{"compound": "TiWCo2Si4 (titanium tungsten cobalt silicide)", "space_group": "P2/m", "method": "r2SCAN", "volume of the unit cell [Å³]": 103.8, "number of atoms in the cell": 8, "volume per atom [Å³]": 12.98}
{"compound": "Sc2AsPO6", "space_group": "R3m", "method": "LDA", "volume of the conventional unit cell (hexagonal axes, 30 atoms) [Å³]": 412.4}
{"compound": "Sc3O3(OH)2F", "space_group": "Pmn2_1", "method": "r2SCAN", "volume of the conventional unit cell (Z = 2) [Å³]": 227.0}
{"compound": "platinum monogermanide (PtGe)", "space_group": "F-43m", "method": "RPBE", "unit cell volume [Å³]": 182.7, "number of atoms in the cell": 8}